With LDA, we obtain for Cu2Mg3 [#213] a unit cell volume (Z = 4) of 311.0 Å³.
With r²SCAN, we obtain for AlScSiO5 [#33] a conventional cell volume of 405.4 Å³, a number of atoms in the cell of 32 and a volume per atom of 12.67 Å³.
Calculations on Ba2N [#166] with r²SCAN yield a unit cell volume (hexagonal axes) of 320.2 Å³ and a number of formula units Z of 3.
Calculations on GaInSb2 [#156] with r²SCAN yield a volume of the conventional unit cell of 128.2 Å³ and a number of atoms in the cell of 4.